Calculated properties

Crystal; Symmetry; Theory; Remark; Result
CsSnBi; P63mc; r2SCAN meta-GGA; -; average volume per atom 44 Å³ per atom
Ti₃MoAl₂; P3̄m1; r2SCAN meta-GGA; doubtful: the average over energy may be far from the value at the Fermi level itself, and can even change the other way; density of states N(E) averaged over approximately E_F ± 0.2 eV 0.396 states/eV per atom
HgMn₄PaS₈; R3m; r2SCAN meta-GGA; -; "intraband plasma frequency 1.22 eV; v_F,rms 2.10 ×10⁵ m/s; λ × ρ_0 72.9 ×10⁻¹⁶ Ω m²; plasma frequency along the direction where it is lowest 0.70 eV; largest principal plasma frequency 1.41 eV; ρλ product along the best axis 55.5 ×10⁻¹⁶ Ω m²"
Cr₂Ga₂Se₅S; Cm; PBEsol+DMFT; -; "largest lasting magnetic moment of any d shell in the paramagnetic regime 3.235 μB; largest instantaneous d-shell magnetic moment 3.435 μB"